Simulation summary

- sodium monoxide [Pn-3m, #224]: PET-OMAD-S (machine-learned potential) volume of the conventional unit cell 124.8 Å³, number of formula units Z 2
- iron dibromide [P-3m1, #164]: vdW-DF3-opt2 cell volume V 71.37 Å³, number of atoms in the cell 3
- gold bismuth tin oxide (AuBiSn2O6) [Pmm2, #25]: DFT (PBEsol) cell volume V 138.5 Å³, number of formula units Z 1
- Y-Ir-Cu compound YIr3Cu2 [P6/mmm, #191]: DFT (r2SCAN) unit cell volume 96.54 Å³, number of atoms in the cell 6, volume per atom 16.09 Å³